Ni4Al3Ge in R3
functional: DFT-r2SCAN
cell volume V (hexagonal axes, 24 atoms): 290.9 Å³

NaSnP (sodium tin phosphide) in P6$_3$mc
functional: DFT-r2SCAN
cell volume V: 153.1 Å³
number of atoms in the cell: 6
volume per atom: 25.52 Å³

Fe$_2$PdAl$_2$B$_2$ (iron palladium aluminum boride) in Cmmm
functional: PET-OMat-S (machine-learned potential)
cell volume V (Z = 2): 148.2 Å³

In$_3$Ga$_2$SbAs$_4$ in Cm
functional: DFT-PBEsol
cell volume V: 540.4 Å³
number of atoms in the cell: 20

DyScS3 in Pnma
functional: DFT-r2SCAN
cell volume V (20 atoms): 424.0 Å³

ScB5N6 in P-62m
functional: PBE+D3(BJ)
cell volume V: 113.3 Å³
number of atoms in the cell: 12

RbBaSbO$_4$ in P2$_1$2$_1$2$_1$
functional: DFT-r2SCAN
cell volume V: 541.0 Å³
number of formula units Z: 4

CaCdO$_2$ (calcium cadmium oxide) in R$\bar{3}$m
functional: r²SCAN+rVV10
cell volume V (hexagonal axes, 12 atoms): 158.2 Å³